DFT results

Experiment gives LaB6 (Pm-3m) a cohesive energy of 6.249 eV per atom (atomisation enthalpy at 298 K, laser-induced fluorescence), a Sommerfeld coefficient of 2.597 mJ/(mol K²) (CaB6 type) and a density of 4.73 g/cm³.
Q: What does r²SCAN give for the lanthanum boride LaB6 [Pm-3m]?
A: The energy above hull is 0.0 meV/atom, the cohesive energy is 6.50 eV/atom, the states at Fermi level is 0.11 per eV per atom, the unenhanced Sommerfeld coefficient is 1.89 mJ/(mol K²) and the density is 4.72 g/cm³.

Task: estimate the r²SCAN result for Mg3NbPt4 [P4/mmm].
Answer: energy above hull 15 meV/atom, cohesive energy 5.13 eV/atom, states at Fermi level 0.36 per eV per atom, unenhanced Sommerfeld coefficient 6.72 mJ/(mol K²), density 12.55 g/cm³ and formation energy with spin-orbit coupling -0.818 eV/atom

Task: estimate the r²SCAN result for C1 P3 Sc8 Se3 [R-3m].
Answer: energy above hull 53 meV/atom, cohesive energy 5.39 eV/atom, states at Fermi level 0.58 per eV per atom, unenhanced Sommerfeld coefficient 20.7 mJ/(mol K²) and density 3.88 g/cm³

Task: estimate the r²SCAN result for Sc2TiZn [P4/mmm].
Answer: energy above hull 68 meV/atom, cohesive energy 3.71 eV/atom, states at Fermi level 0.58 per eV per atom, unenhanced Sommerfeld coefficient 5.48 mJ/(mol K²) and density 4.23 g/cm³

Task: estimate the r²SCAN result for the Co-Ni-Pt compound Co4Ni4Pt [I4/mmm].
Answer: energy above hull 19 meV/atom, cohesive energy 4.84 eV/atom, states at Fermi level 0.79 per eV per atom, unenhanced Sommerfeld coefficient 16.74 mJ/(mol K²), density 10.97 g/cm³ and formation energy with spin-orbit coupling -0.042 eV/atom

Q: What does r²SCAN give for the protactinium manganese hydride PaMnH5 [Immm]?
A: The energy above hull is 23 meV/atom, the cohesive energy is 3.31 eV/atom, the states at Fermi level is 0.26 per eV per atom, the unenhanced Sommerfeld coefficient is 4.34 mJ/(mol K²), the density is 8.98 g/cm³ and the formation energy with spin-orbit coupling is -0.270 eV/atom.

Task: estimate the r²SCAN result for BaSr2Ag2Sn2 [R-3m].
Answer: energy above hull 45 meV/atom, cohesive energy 3.11 eV/atom, states at Fermi level 0.11 per eV per atom, unenhanced Sommerfeld coefficient 1.82 mJ/(mol K²), density 5.56 g/cm³ and formation energy with spin-orbit coupling -0.555 eV/atom

Q: What does r²SCAN give for As1 Co2 P1 [Pmn21]?
A: The energy above hull is 76 meV/atom, the cohesive energy is 4.26 eV/atom, the states at Fermi level is 0.32 per eV per atom, the unenhanced Sommerfeld coefficient is 3.00 mJ/(mol K²) and the density is 7.59 g/cm³.

Task: estimate the r²SCAN result for the Cu-Pd-In compound Cu2PdIn [F-43m].
Answer: energy above hull 99 meV/atom, cohesive energy 3.76 eV/atom, states at Fermi level 0.32 per eV per atom, unenhanced Sommerfeld coefficient 3.00 mJ/(mol K²) and density 9.87 g/cm³

Q: What does r²SCAN give for the Sc-Co-Cu-Ga compound ScCoCuGa [F-43m]?
A: The energy above hull is 72 meV/atom, the cohesive energy is 4.22 eV/atom, the states at Fermi level is 0.42 per eV per atom, the unenhanced Sommerfeld coefficient is 4.00 mJ/(mol K²) and the density is 6.92 g/cm³.

Task: estimate the r²SCAN result for CoRh2Ga4 [R-3m].
Answer: energy above hull 53 meV/atom, cohesive energy 4.32 eV/atom, states at Fermi level 0.47 per eV per atom, unenhanced Sommerfeld coefficient 7.84 mJ/(mol K²) and density 8.96 g/cm³

Q: What does r²SCAN give for the Sr-Ca-La compound SrCa14La [P4/mmm]?
A: The energy above hull is 21 meV/atom, the cohesive energy is 2.16 eV/atom, the states at Fermi level is 0.98 per eV per atom, the unenhanced Sommerfeld coefficient is 37.0 mJ/(mol K²) and the density is 1.87 g/cm³.